{"compound": "Se6TeTi2", "space_group": "C2/m", "system": "electron carriers", "method": "HSE06+SOC", "Seebeck coefficient at 600 K (doping 1e+18 per cm³) [μV/K]": -47, "Seebeck coefficient at 600 K (doping 1e+19 per cm³) [μV/K]": -405, "Seebeck coefficient at 600 K (doping 1e+20 per cm³) [μV/K]": -291, "Seebeck coefficient at 600 K (doping 1e+21 per cm³) [μV/K]": -140}
{"compound": "CuSeSrTe2Y", "space_group": "Cmcm", "system": "hole carriers", "method": "r²SCAN+SOC", "remark": "The undoped crystal's own electrons and holes change the coefficient by 10 μV/K or more up to 10¹⁸ per cm³ at 900 K, and the second set's often at heavier doping and lower temperature too. Those values hang on the gap, and on giving electrons and holes the same relaxation time. r2SCAN usually makes a gap too narrow. HSE06 gives these bands a gap of 1.10 eV", "Seebeck coefficient at 600 K (doping 1e+18 per cm³) [μV/K]": 538, "Seebeck coefficient at 600 K (doping 1e+19 per cm³) [μV/K]": 345, "Seebeck coefficient at 600 K (doping 1e+20 per cm³) [μV/K]": 176, "Seebeck coefficient at 600 K (doping 1e+21 per cm³) [μV/K]": 59}
{"compound": "double perovskite AlNbO6Sr2", "system": "electron carriers", "method": "HSE06+SOC", "Seebeck coefficient at 600 K (doping 1e+18 per cm³) [μV/K]": -728, "Seebeck coefficient at 600 K (doping 1e+19 per cm³) [μV/K]": -530, "Seebeck coefficient at 600 K (doping 1e+20 per cm³) [μV/K]": -335, "Seebeck coefficient at 600 K (doping 1e+21 per cm³) [μV/K]": -162}
{"compound": "Se7Sn5", "space_group": "C2/m", "system": "hole carriers", "method": "r²SCAN+SOC", "remark": "The undoped crystal's own electrons and holes change the coefficient by 10 μV/K or more up to 10²⁰ per cm³ at 300 K, up to 10²¹ at 600 K and up to 10²¹ at 900 K, and the second set's often at heavier doping and lower temperature too. Those values, of which some even have their sign reversed, hang on the overlap, and on giving electrons and holes the same relaxation time. r2SCAN can close a real gap. HSE06 gives these bands no gap", "Seebeck coefficient at 600 K (doping 1e+18 per cm³) [μV/K]": 0, "Seebeck coefficient at 600 K (doping 1e+19 per cm³) [μV/K]": 1, "Seebeck coefficient at 600 K (doping 1e+20 per cm³) [μV/K]": 6, "Seebeck coefficient at 600 K (doping 1e+21 per cm³) [μV/K]": 25}
{"compound": "Ca2BiSbO6", "space_group": "R3", "system": "electrons", "method": "r²SCAN+SOC", "Seebeck coefficient at 600 K (doping 1e+18 per cm³) [μV/K]": -674, "Seebeck coefficient at 600 K (doping 1e+19 per cm³) [μV/K]": -476, "Seebeck coefficient at 600 K (doping 1e+20 per cm³) [μV/K]": -282, "Seebeck coefficient at 600 K (doping 1e+21 per cm³) [μV/K]": -115}
{"compound": "Bi2HfMgPd2", "space_group": "I-42d", "system": "electron carriers", "method": "r²SCAN+SOC", "remark": "The undoped crystal's own electrons and holes change the coefficient by 10 μV/K or more up to 10¹⁹ per cm³ at 300 K, up to 10²⁰ at 600 K and up to 10²⁰ at 900 K, and the second set's often at heavier doping and lower temperature too. Those values, of which some even have their sign reversed, hang on the overlap, and on giving electrons and holes the same relaxation time. HSE06 gives these bands no gap", "Seebeck coefficient at 600 K (doping 1e+18 per cm³) [μV/K]": 28, "Seebeck coefficient at 600 K (doping 1e+19 per cm³) [μV/K]": 14, "Seebeck coefficient at 600 K (doping 1e+20 per cm³) [μV/K]": -99, "Seebeck coefficient at 600 K (doping 1e+21 per cm³) [μV/K]": -100}
{"compound": "Ag2AsCuS4", "space_group": "I-4", "system": "electron carriers", "method": "HSE06+SOC", "Seebeck coefficient at 600 K (doping 1e+18 per cm³) [μV/K]": -394, "Seebeck coefficient at 600 K (doping 1e+19 per cm³) [μV/K]": -214, "Seebeck coefficient at 600 K (doping 1e+20 per cm³) [μV/K]": -124, "Seebeck coefficient at 600 K (doping 1e+21 per cm³) [μV/K]": -72}
{"compound": "AsIrS4", "space_group": "C2/m", "system": "hole carriers", "method": "HSE06+SOC", "Seebeck coefficient at 600 K (doping 1e+18 per cm³) [μV/K]": 744, "Seebeck coefficient at 600 K (doping 1e+19 per cm³) [μV/K]": 547, "Seebeck coefficient at 600 K (doping 1e+20 per cm³) [μV/K]": 353, "Seebeck coefficient at 600 K (doping 1e+21 per cm³) [μV/K]": 174}
{"compound": "Se2W", "space_group": "P-6m2", "system": "electron carriers", "method": "r²SCAN+SOC", "remark": "The undoped crystal's own electrons and holes change the coefficient by 10 μV/K or more up to 10¹⁸ per cm³ at 900 K, and the second set's often at heavier doping and lower temperature too. Those values hang on the gap, and on giving electrons and holes the same relaxation time. r2SCAN usually makes a gap too narrow. HSE06 gives these bands a gap of 1.42 eV", "Seebeck coefficient at 600 K (doping 1e+18 per cm³) [μV/K]": -650, "Seebeck coefficient at 600 K (doping 1e+19 per cm³) [μV/K]": -453, "Seebeck coefficient at 600 K (doping 1e+20 per cm³) [μV/K]": -267, "Seebeck coefficient at 600 K (doping 1e+21 per cm³) [μV/K]": -125}
{"compound": "SrSc2O4", "space_group": "Fd-3m", "system": "electrons", "method": "r²SCAN+SOC", "Seebeck coefficient at 600 K (doping 1e+18 per cm³) [μV/K]": -636, "Seebeck coefficient at 600 K (doping 1e+19 per cm³) [μV/K]": -438, "Seebeck coefficient at 600 K (doping 1e+20 per cm³) [μV/K]": -245, "Seebeck coefficient at 600 K (doping 1e+21 per cm³) [μV/K]": -88}
{"compound": "CrO4Zn", "space_group": "Cmcm", "system": "hole carriers", "method": "r²SCAN+SOC", "Seebeck coefficient at 600 K (doping 1e+18 per cm³) [μV/K]": 680, "Seebeck coefficient at 600 K (doping 1e+19 per cm³) [μV/K]": 482, "Seebeck coefficient at 600 K (doping 1e+20 per cm³) [μV/K]": 293, "Seebeck coefficient at 600 K (doping 1e+21 per cm³) [μV/K]": 152}
{"compound": "CaO9Zr4", "space_group": "C2/m", "system": "hole carriers", "method": "HSE06+SOC", "Seebeck coefficient at 600 K (doping 1e+18 per cm³) [μV/K]": 725, "Seebeck coefficient at 600 K (doping 1e+19 per cm³) [μV/K]": 527, "Seebeck coefficient at 600 K (doping 1e+20 per cm³) [μV/K]": 334, "Seebeck coefficient at 600 K (doping 1e+21 per cm³) [μV/K]": 175}
{"compound": "MgSe2Zn", "space_group": "Pmc21", "system": "electron carriers", "method": "HSE06+SOC", "Seebeck coefficient at 600 K (doping 1e+18 per cm³) [μV/K]": -362, "Seebeck coefficient at 600 K (doping 1e+19 per cm³) [μV/K]": -176, "Seebeck coefficient at 600 K (doping 1e+20 per cm³) [μV/K]": -54}
{"compound": "Cu2GaAlTe4", "space_group": "I-4", "system": "holes", "method": "HSE06+SOC", "Seebeck coefficient at 600 K (doping 1e+18 per cm³) [μV/K]": 541, "Seebeck coefficient at 600 K (doping 1e+19 per cm³) [μV/K]": 345, "Seebeck coefficient at 600 K (doping 1e+20 per cm³) [μV/K]": 166, "Seebeck coefficient at 600 K (doping 1e+21 per cm³) [μV/K]": 62}
{"compound": "CdMg14O16Zn", "space_group": "Pmmm", "system": "hole carriers", "method": "HSE06+SOC", "Seebeck coefficient at 600 K (doping 1e+18 per cm³) [μV/K]": 585, "Seebeck coefficient at 600 K (doping 1e+19 per cm³) [μV/K]": 386, "Seebeck coefficient at 600 K (doping 1e+20 per cm³) [μV/K]": 189, "Seebeck coefficient at 600 K (doping 1e+21 per cm³) [μV/K]": 29}
{"compound": "HRbS", "space_group": "P21/m", "system": "electron carriers", "method": "r²SCAN+SOC", "Seebeck coefficient at 600 K (doping 1e+18 per cm³) [μV/K]": -470, "Seebeck coefficient at 600 K (doping 1e+19 per cm³) [μV/K]": -276, "Seebeck coefficient at 600 K (doping 1e+20 per cm³) [μV/K]": -110}
{"compound": "BaCaO2", "space_group": "Pnma", "system": "hole carriers", "method": "HSE06+SOC", "Seebeck coefficient at 600 K (doping 1e+18 per cm³) [μV/K]": 688, "Seebeck coefficient at 600 K (doping 1e+19 per cm³) [μV/K]": 490, "Seebeck coefficient at 600 K (doping 1e+20 per cm³) [μV/K]": 296, "Seebeck coefficient at 600 K (doping 1e+21 per cm³) [μV/K]": 126}
{"compound": "Ba2H6Mg", "space_group": "P-3m1", "system": "hole carriers", "method": "HSE06+SOC", "Seebeck coefficient at 600 K (doping 1e+18 per cm³) [μV/K]": 726, "Seebeck coefficient at 600 K (doping 1e+19 per cm³) [μV/K]": 527, "Seebeck coefficient at 600 K (doping 1e+20 per cm³) [μV/K]": 329, "Seebeck coefficient at 600 K (doping 1e+21 per cm³) [μV/K]": 135}
{"compound": "YAl3N4", "space_group": "Cm", "system": "holes", "method": "HSE06+SOC", "Seebeck coefficient at 600 K (doping 1e+18 per cm³) [μV/K]": 746, "Seebeck coefficient at 600 K (doping 1e+19 per cm³) [μV/K]": 548, "Seebeck coefficient at 600 K (doping 1e+20 per cm³) [μV/K]": 350, "Seebeck coefficient at 600 K (doping 1e+21 per cm³) [μV/K]": 154}
{"compound": "Ba2SrGa2As4", "space_group": "C2/m", "system": "electrons", "method": "HSE06+SOC", "Seebeck coefficient at 600 K (doping 1e+18 per cm³) [μV/K]": -338, "Seebeck coefficient at 600 K (doping 1e+19 per cm³) [μV/K]": -356, "Seebeck coefficient at 600 K (doping 1e+20 per cm³) [μV/K]": -175, "Seebeck coefficient at 600 K (doping 1e+21 per cm³) [μV/K]": -23}
{"compound": "BiCuLa2S5", "space_group": "Pnma", "system": "hole carriers", "method": "r²SCAN+SOC", "remark": "The undoped crystal's own electrons and holes change the coefficient by 10 μV/K or more up to 10¹⁸ per cm³ at 900 K, and the second set's often at heavier doping and lower temperature too. Those values hang on the gap, and on giving electrons and holes the same relaxation time. r2SCAN usually makes a gap too narrow. HSE06 gives these bands a gap of 1.56 eV", "Seebeck coefficient at 600 K (doping 1e+18 per cm³) [μV/K]": 710, "Seebeck coefficient at 600 K (doping 1e+19 per cm³) [μV/K]": 512, "Seebeck coefficient at 600 K (doping 1e+20 per cm³) [μV/K]": 321, "Seebeck coefficient at 600 K (doping 1e+21 per cm³) [μV/K]": 151}
{"compound": "monoclinic AlNbO4", "system": "electron carriers", "method": "r²SCAN+SOC", "Seebeck coefficient at 600 K (doping 1e+18 per cm³) [μV/K]": -714, "Seebeck coefficient at 600 K (doping 1e+19 per cm³) [μV/K]": -515, "Seebeck coefficient at 600 K (doping 1e+20 per cm³) [μV/K]": -318, "Seebeck coefficient at 600 K (doping 1e+21 per cm³) [μV/K]": -134}
{"compound": "C3CoN3Sr3", "space_group": "P63/m", "system": "electron carriers", "method": "r²SCAN+SOC", "remark": "The undoped crystal's own electrons and holes change the coefficient by 10 μV/K or more up to 10¹⁸ per cm³ at 900 K, and the second set's often at heavier doping and lower temperature too. Those values hang on the gap, and on giving electrons and holes the same relaxation time. r2SCAN usually makes a gap too narrow. HSE06 gives these bands a gap of 1.68 eV", "Seebeck coefficient at 600 K (doping 1e+18 per cm³) [μV/K]": -576, "Seebeck coefficient at 600 K (doping 1e+19 per cm³) [μV/K]": -378, "Seebeck coefficient at 600 K (doping 1e+20 per cm³) [μV/K]": -190, "Seebeck coefficient at 600 K (doping 1e+21 per cm³) [μV/K]": -50}
{"compound": "PdPtS2", "space_group": "Pmmm", "system": "hole carriers", "method": "r²SCAN+SOC", "remark": "The undoped crystal's own electrons and holes change the coefficient by 10 μV/K or more up to 10¹⁹ per cm³ at 300 K, up to 10²⁰ at 600 K and up to 10²⁰ at 900 K, and the second set's often at heavier doping and lower temperature too. Those values hang on the gap, and on giving electrons and holes the same relaxation time. r2SCAN usually makes a gap too narrow. HSE06 gives these bands a gap of 0.96 eV", "Seebeck coefficient at 600 K (doping 1e+18 per cm³) [μV/K]": 37, "Seebeck coefficient at 600 K (doping 1e+19 per cm³) [μV/K]": 102, "Seebeck coefficient at 600 K (doping 1e+20 per cm³) [μV/K]": 281, "Seebeck coefficient at 600 K (doping 1e+21 per cm³) [μV/K]": 153}